Calculated properties

Y8Ru4N3 (P4mm) / r²SCAN+rVV10 / unit cell volume (15 atoms) 284.7 Å³
AlGa2N2Sb (P3m1) / DFT (PBE) / unit-cell volume (Z = 1) 101.3 Å³ / volume per atom 16.89 Å³
F5K2Mo (P4/mmm) / DFT-LDA (remark: not the ground state) / unit cell volume 133.4 Å³ / number of atoms in the cell 8
AlInN2 (R-3m) / DFT (PBEsol) / volume of the conventional unit cell (hexagonal axes) 127.1 Å³ / number of atoms in the cell 12
F3H2NZn2 (P2221) / r²SCAN+rVV10 / unit-cell volume (Z = 2) 176.2 Å³
Ba2AgAu4Ge3 (P-4m2) / DFT (r2SCAN) / cell volume 230.8 Å³ / number of atoms in the cell 10
ilmenite-type BiNaO3 / DFT (PBE) / volume of the unit cell (hexagonal axes, Z = 6) 453.3 Å³
Al2Se4Sn (C2/c) / r²SCAN+rVV10 / volume of the conventional unit cell 741.7 Å³ / number of formula units Z 4
Bi4SnTe7 (P-3m1) / r²SCAN+rVV10 / volume of the unit cell 413.4 Å³ / number of atoms in the cell 12 / volume per atom 34.45 Å³
Hf2InN (P63/mmc) / hybrid DFT (HSE06) / unit cell volume 134.2 Å³ / number of atoms in the cell 8 / volume per atom 16.77 Å³
NaGaO2 (R3m) / vdW-DF2 / volume of the conventional unit cell (hexagonal axes, Z = 3) 137.8 Å³
PdPt2Si (Cmcm) / DFT (r2SCAN) / volume of the unit cell 245.4 Å³ / number of formula units Z 4 / volume per atom 15.34 Å³
BaS4Sn2 (Ama2) / DFT (r2SCAN) / cell volume V (28 atoms) 816.5 Å³
FeO4V-I / r²SCAN+U / unit cell volume (Z = 6) 468.0 Å³
Cd2SSe (Pmn21) / revPBE / conventional cell volume (8 atoms) 231.0 Å³
As3Co4P9 (R3) / DFT (r2SCAN) / unit-cell volume (hexagonal axes) 717.6 Å³ / number of formula units Z 3
AlC2Nb4Zn (P-6m2) / DFT (PBEsol) / volume of the unit cell 114.7 Å³ / number of formula units Z 1 / volume per atom 14.34 Å³
B2 RhY / DFT (PBE) / volume of the conventional unit cell 40.50 Å³ / number of formula units Z 1
ScAlF6 (Fm-3m) / TM / unit cell volume (32 atoms) 447.7 Å³
Ir4PbSn7 (P-43m) / hybrid DFT (HSE06) / volume of the conventional unit cell (12 atoms) 259.8 Å³
Si4TaV (F222) / DFT (PBEsol) / cell volume 323.7 Å³ / number of formula units Z 4 / volume per atom 13.49 Å³
Cs2SrMgF6 (Fm-3m) / DFT (PBE) / unit cell volume (40 atoms) 731.2 Å³
Pt2STe (R3m) / DFT-LDA / volume of the unit cell (hexagonal axes) 231.0 Å³ / number of formula units Z 3
BrOSm (P4/nmm) / rev-vdW-DF2 / unit-cell volume 119.7 Å³ / number of formula units Z 2
Au3CsS4Ti (P-43m) / r²SCAN+rVV10 / conventional cell volume (Z = 1) 236.8 Å³
B2Ti2W (P4/mbm) / DFT (r2SCAN) / volume of the conventional unit cell 114.9 Å³ / number of formula units Z 2
As2HfTi2Zr (I4mm) / DFT-LDA / volume of the conventional unit cell 199.9 Å³ / number of formula units Z 2
CuInO2 (C2/m) / DFT (PBEsol) (remark: doubtful: it relaxed to a cell whose proportions differ from the given one's by over 8%) / unit cell volume (Z = 2) 109.5 Å³
GeSi (P3m1) / MS-B86bl / unit cell volume 214.5 Å³ / number of formula units Z 5 / volume per atom 21.45 Å³
S2Zr (P42/nmc) / PET-OMAD-S+D3(BJ) (machine-learned potential) / unit cell volume 116.4 Å³ / number of atoms in the cell 6
Cs5RbCl6 (C2/m) / r²SCAN+rVV10 / unit-cell volume (Z = 2) 969.1 Å³
AlCr (Pm-3m) / DFT (r2SCAN) / conventional cell volume (Z = 1) 29.08 Å³